Within r²SCAN+rVV10, a-SnO2–ZnO–Al2O3–In2O3 (56 mol% SnO2, 29.7 mol% ZnO, 10.3 mol% Al2O3, 4 mol% In2O3) (remark: a learned potential made the glass; this method failed its lab check; its conductivities tend to be low) is found to have a thermal conductivity (Allen-Feldman, 600 K) of 0.931 W/(m·K).
a-ZnO–GeO2–Ga2O3 (53.9 mol% ZnO, 33.7 mol% GeO2, 12.4 mol% Ga2O3) was studied in r²SCAN+rVV10 (remark: a learned potential made the glass; this method failed its lab check; its conductivities tend to be low), where its thermal conductivity (Allen-Feldman, 600 K) equals 0.808 W/(m·K).
a-In2O3–ZnO–WO3 (69.5 mol% In2O3, 20.3 mol% ZnO, 10.2 mol% WO3) was studied in r²SCAN+rVV10 (remark: a learned potential made the glass; this method failed its lab check; its conductivities tend to be low), where its thermal conductivity (Allen-Feldman, 100 K) equals 0.432 W/(m·K), its thermal conductivity (Allen-Feldman, 150 K) equals 0.562 W/(m·K), its thermal conductivity (Allen-Feldman, 200 K) equals 0.650 W/(m·K), its thermal conductivity (Allen-Feldman, 250 K) equals 0.711 W/(m·K), its thermal conductivity (Allen-Feldman, 400 K) equals 0.802 W/(m·K) and its thermal conductivity (Allen-Feldman, 500 K) equals 0.829 W/(m·K).
a-Al0.5Hf0.39Sc0.11O0.73N0.65 was studied in r²SCAN+rVV10 (remark: a learned potential made the glass; this method failed its lab check; its conductivities tend to be low), where its thermal conductivity (Allen-Feldman, 600 K) equals 1.03 W/(m·K).
Within r²SCAN+rVV10, a-Ge29Si21Te42Se8 (at.%) (remark: a learned potential made the glass; this method failed its lab check; its conductivities tend to be low) is found to have a thermal conductivity (Allen-Feldman, 600 K) of 0.142 W/(m·K).
a-Sb16Te84 (at.%) was studied in r²SCAN+rVV10 (remark: a learned potential made the glass; this method failed its lab check; its conductivities tend to be low), where its thermal conductivity (Allen-Feldman, 600 K) equals 0.155 W/(m·K).
Within r²SCAN+rVV10, a-Al0.75Hf0.25O1.35N0.18 (remark: a learned potential made the glass; this method failed its lab check; its conductivities tend to be low) is found to have a thermal conductivity (Allen-Feldman, 600 K) of 1.30 W/(m·K).
Within r²SCAN+rVV10, a-Ga27Ge5Se68 (at.%) (remark: a learned potential made the glass; this method failed its lab check; its conductivities tend to be low) is found to have a thermal conductivity (Allen-Feldman, 600 K) of 0.172 W/(m·K).